{"compound": "Ti8FeSi2", "space_group": "Immm", "method": "r2SCAN meta-GGA", "energy above hull [meV/atom]": 99, "cohesive energy [eV/atom]": 5.01, "states at Fermi level [per eV per atom]": 0.80, "unenhanced Sommerfeld coefficient [mJ/(mol K²)]": 20.9, "density [g/cm³]": 4.84}
{"compound": "BaSrPd2In2", "space_group": "P-3m1", "method": "r2SCAN meta-GGA", "energy above hull [meV/atom]": 82, "cohesive energy [eV/atom]": 3.43, "states at Fermi level [per eV per atom]": 0.60, "unenhanced Sommerfeld coefficient [mJ/(mol K²)]": 8.46, "density [g/cm³]": 6.47}
{"compound": "DyNi2P2", "space_group": "I4/mmm, no. 139", "method": "r2SCAN meta-GGA", "energy above hull [meV/atom]": 0.0, "states at Fermi level [per eV per atom]": 0.30, "unenhanced Sommerfeld coefficient [mJ/(mol K²)]": 3.55, "density [g/cm³]": 8.20}
{"compound": "Sc5PdPt4", "space_group": "P4/mmm, no. 123", "method": "r2SCAN meta-GGA", "energy above hull [meV/atom]": 16, "cohesive energy [eV/atom]": 5.93, "states at Fermi level [per eV per atom]": 0.54, "unenhanced Sommerfeld coefficient [mJ/(mol K²)]": 12.8, "density [g/cm³]": 10.4, "formation energy with spin-orbit coupling [eV/atom]": -1.210}